InGaPSb [Pm] by PET-OMAD-S (machine-learned potential) => unit cell volume 214.8 Å³, number of atoms in the cell 8
BaSiO3 [R-3m, no. 166] by PBEsol => unit cell volume (hexagonal axes, Z = 9) 525.8 Å³
rock-salt InN [Fm-3m] by rSCAN => unit cell volume (8 atoms) 100.9 Å³
ordered Hf0.5Ti0.5N [P63/mmc, no. 194] by r2SCAN => unit cell volume 85.50 Å³, number of atoms in the cell 8
Cu6Zn2N [Fm-3m, no. 225] by r2SCAN => unit cell volume (36 atoms) 419.7 Å³, volume per atom 11.66 Å³
PbCd4Se5 [I4/mmm, no. 139] by PET-MAD-S 1.6 (machine-learned potential) => unit cell volume (Z = 2) 486.6 Å³
Ca2Ir2Al [C2/c, no. 15] by r2SCAN => unit cell volume 416.8 Å³, number of formula units Z 4
LiLuZnWO6 [R3, no. 146] by r2SCAN => unit cell volume (hexagonal axes, 30 atoms) 342.3 Å³, volume per atom 11.41 Å³
inverse spinel MgFe2O4 [Imma, no. 74] by HSE06 => unit cell volume 292.0 Å³, number of atoms in the cell 28
CsRbLi2Cl4 [Amm2, no. 38] by r2SCAN => unit cell volume (16 atoms) 451.0 Å³
LaAgSeSO8 [P3m1] by HSE06 => unit cell volume 192.3 Å³, number of formula units Z 1, volume per atom 16.02 Å³
Pr4C2Br5 [C2/m, no. 12] by r²SCAN+rVV10 => unit cell volume (Z = 2) 599.7 Å³